Computed values

Compound; Symmetry; System; Method; Mean electron mass [m_e]
SnHf2SSe5; P3m1, No. 156; (0001) biaxial strain, ε = -1%; MGGAC; 0.47
BaSeS; Cmcm, No. 63; -; GLLB-SC; 0.93